Simulation summary

Within DFT (r2SCAN), SrPt₃Rh₄O₁₂ in Im3̄ is found to have an energy above hull of 41 meV/atom, a cohesive energy of 4.77 eV/atom, a states at Fermi level of 0.27 per eV per atom, an unenhanced Sommerfeld coefficient of 12.8 mJ/(mol K²), a density of 9.66 g/cm³ and a formation energy with spin-orbit coupling of -1.043 eV/atom.
Within DFT (r2SCAN), Pt₃P₂ in C2/c is found to have an energy above hull of 96 meV/atom, a cohesive energy of 5.22 eV/atom, a states at Fermi level of 0.25 per eV per atom, an unenhanced Sommerfeld coefficient of 2.95 mJ/(mol K²), a density of 13.74 g/cm³ and a formation energy with spin-orbit coupling of -0.423 eV/atom.
Within DFT (r2SCAN), Co₇Ga in Fm3̄m is found to have an energy above hull of 50 meV/atom, a cohesive energy of 4.49 eV/atom, a states at Fermi level of 0.78 per eV per atom, an unenhanced Sommerfeld coefficient of 14.72 mJ/(mol K²) and a density of 8.96 g/cm³.
Within PBEsol+DMFT, CoPtNiSi₃ in Pmm2 (-1.2% uniaxial strain along [100]) is found to have an electronic heat capacity coefficient γ of 8.658 mJ/(mol K²).
1T-NbTe₂ (-2.4% uniaxial strain along [11-20]) was studied in PBEsol+DMFT, where its electronic heat capacity coefficient γ equals 5.556 mJ/(mol K²). In experiments on unstrained NbTe2 (C2/m), the Sommerfeld coefficient is 3 mJ/(mol K²).
ScTaMo₄ in F4̄3m was studied in PBEsol+DMFT, where its electronic heat capacity coefficient γ equals 7.494 mJ/(mol K²).
Within DFT-PBEsol, CaAgSb in P6₃mc is found to have a lowest optical phonon at the zone centre (negative if imaginary) of 72.96 cm⁻¹, a mean linear thermal expansion coefficient at 300 K of 18.97 10⁻⁶/K, a thermal expansion coefficient across the c axis at 300 K of 11.12 10⁻⁶/K, a thermal expansion coefficient along the c axis at 300 K of 34.67 10⁻⁶/K, a mean Grüneisen parameter at 300 K of 1.925 and a heat capacity at constant pressure at 300 K of 74.82 J/(mol K).
CoIr2Al4 in R-3m was studied in DFT (r2SCAN), where its energy above hull equals 53 meV/atom, its cohesive energy equals 5.55 eV/atom, its states at Fermi level equals 0.45 per eV per atom, its unenhanced Sommerfeld coefficient equals 7.42 mJ/(mol K²), its density equals 9.10 g/cm³ and its formation energy with spin-orbit coupling equals -0.780 eV/atom.